At the TASK level, GaMgBaLiSiN₄ in No. 77 shows a TASK-calculated energy separation between the lowest direct gap and the fundamental gap of 0.06 eV.
According to TASK, InSiS₃ in No. 87 has a TASK-calculated energy separation between the lowest direct gap and the fundamental gap of 0.19 eV.